Computed values

Q: What does PBEsol+DMFT give for Zr2PdAu3Al2 in P3m1, trigonal?
A: The γel is 10.304 mJ/(mol K²).

Q: What does PBEsol+DMFT give for Ti3Ru in Fm-3m, cubic?
A: The γel is 25.676 mJ/(mol K²).

Q: What does PBEsol+DMFT give for CuNi2AuN in P4/mmm, tetragonal?
A: The γel is 11.900 mJ/(mol K²).

Q: What does PBEsol+DMFT give for FeCuGa2 in P4/mmm, tetragonal (under uniaxial strain of -1.2% in the [001] direction)?
A: The γel is 24.752 mJ/(mol K²).

Task: estimate the PBEsol+DMFT result for V4ZnGeC2 in P-6m2, hexagonal.
Answer: γel 13.440 mJ/(mol K²)

Task: estimate the PBEsol+DMFT result for Sc2MnCuSi4 in Amm2 (on the lattice of Sc2MnCuGa4).
Answer: γel 16.912 mJ/(mol K²)

Task: estimate the PBEsol+DMFT result for Mg2MnN3 in P-1, triclinic (under uniaxial strain of -2% in the [001] direction).
Answer: γel 15.576 mJ/(mol K²)

Task: estimate the PBEsol+DMFT result for Ta2Nb2VN5 in P3m1, trigonal.
Answer: γel 1.46 mJ/(mol K²)